Computed values

formula, symmetry, functional, result
manganese orthostannate (Mn2SnO4), #55, r2SCAN+U, "hole effective mass along the c axis 1.1 m₀; a-axis hole mass mh,a 1.5 m₀"
MgGeO3, C2/m, DFT (r2SCAN), shear modulus of elasticity 80 GPa; Young modulus 197 GPa
CaMn2I6, #162, r2SCAN+U+rVV10, magnitude of ms(Mn) with SOC 4.64 μB
Ba3SrN2F2, #8, hybrid DFT (HSE06), optical dielectric constant 4.41; index of refraction 2.10; birefringence δ 0.219; reflectance R (hν < Eg) 0.126; electronic polarizability 22.2 Å³ per formula unit